DFT results

F4K2Mg (space group I4/mmm) by r2SCAN meta-GGA => cell volume 205.7 Å³, number of formula units Z 2
C5GePb6 (space group Pmm2) by GGA-PBEsol => cell volume 240.9 Å³, number of atoms in the cell 12
O4SiTi (space group I41md) by MACE-MPA-0 (machine-learned potential) => cell volume 223.5 Å³, number of atoms in the cell 24
Rb4CuAuCl8 (space group Cmmm) by r2SCAN+D3 => cell volume (28 atoms) 804.2 Å³